Computed values

compound	symmetry	system	method	remark	result
BaAg2ZnF8	P-1, #2	for T = 300 K	DFT-r2SCAN	-	median mean free path of heat carriers 12 nm; median heat-carrier speed 1.9 km s⁻¹; median lifetime of heat-carrying phonons 5.5 ps
scheelite-type CaZnF4	-	interstitial F	DFT-HSE06	further charges may be stable	(+/0) level relative to the valence band maximum 0.43 eV; (+/0) level's depth below the conduction band minimum 7.33 eV; (0/−) level relative to the valence band maximum 1.80 eV; (0/−) level's depth below the conduction band minimum 5.96 eV
Cs2KAl3F12	R-3m	electrons	HSE06 with spin–orbit coupling	-	thermopower at 900 K for a doping level of 1e+18 cm⁻³ -545 uV/K; thermopower at 900 K for a doping level of 1e+19 cm⁻³ -348 uV/K; thermopower at 900 K for a doping level of 1e+20 cm⁻³ -164 uV/K
Si/Si0.78125Ge0.21875 on Si0.5Ge0.5(001)	-	-	HSE06 with spin–orbit coupling	-	conduction band lineup (Si0.78125Ge0.21875 measured from Si) 0.180 eV; valence band lineup (Si measured from Si0.78125Ge0.21875) -0.103 eV; theoretical bandgap of Si 0.793 eV; theoretical bandgap of Si0.78125Ge0.21875 0.870 eV